First-principles data

* Ni2GaAs (Pmc2_1): DFT-PBE conventional cell volume (Z = 2) 110.7 Å³
* Pt2Cu (Pnma): DFT-r2SCAN cell volume 170.6 Å³, number of atoms in the cell 12, volume per atom 14.21 Å³